First-principles data

Compound & Space group & Case & Functional & Remark & Result \\
\hline
CoFeNiPt & Pmmm, no. 47 & +1% biaxial strain in (001), no Poisson relaxation & PET-OMat-S (machine-learned potential) & - & energy relative to the unstrained cell 3.226 meV/atom; mean in-plane stress, positive in tension 4.063 GPa \\
double perovskite Cs2NaScCl6 & Fm-3m & - & PBEsol+U+D3(BJ) & - & volume 27 Å³/atom \\
B$_2$Mg$_3$Mn$_3$O$_{10}$ & P1, no. 1 & - & r2SCAN+U & - & hole mass (along a) 2.4 m_e; hole mass (normal to the ac plane) 8.6 m_e \\
YPd5As2 & Immm & - & r²SCAN & - & theoretical band gap 0.0 eV \\
W2MnB2 & Immm & - & r²SCAN & - & electrons per atom (filled shells, W 5d) 4.9; band centre from the Fermi level (filled shells, W 5d) -3.84 eV; electrons per atom (filled shells, Mn 3d) 5.8; band centre from the Fermi level (filled shells, Mn 3d) -2.73 eV; electrons per atom (filled shells, B 2p) 2.6; band centre from the Fermi level (filled shells, B 2p) -5.18 eV \\
BaZn2Ga2 & I4/mmm & - & r²SCAN & - & energy of formation -0.4 eV/atom \\
CaMg$_3$Pd & Cmmm, no. 65 & - & r²SCAN & - & field gradient Vzz (Ca) -1.48 ×10²¹ V/m²; field gradient's asymmetry (Ca) 0.27; quadrupole coupling size (Ca) 1.46 MHz; highest NQR line (Ca) 0.311 MHz; field gradient Vzz (Pd) -4.17 ×10²¹ V/m²; field gradient's asymmetry (Pd) 0.11 \\
IrMnRh$_2$ & P4/mmm, no. 123 & - & r²SCAN & - & elastic constant (C11) 351 GPa; elastic constant (C12) 193 GPa; elastic constant (C13) 186 GPa; elastic constant (C33) 377 GPa; elastic constant (C44) 168 GPa; elastic constant (C66) 184 GPa \\
Fm-3m TiN(100) on P4/nmm ThOTe(001) & - & - & r2SCAN+rVV10 & - & shortest distance across 2.96 Å; interface dipole -1.76 eV \\
K$_2$O$_4$PtRa & I$\bar{4}$m2, no. 119 & - & HSE & - & theoretical band gap 1.1 eV \\
CrLa$_2$MoO$_8$ & C2, no. 5 & - & r²SCAN & doubtful & largest spin moment on one atom 1.613 μB \\
FeNiPt$_2$ & P4/mmm, no. 123 & under biaxial strain of +0.5% in the (001) plane & r2SCAN+rVV10 & - & net moment 1.3 μB/atom \\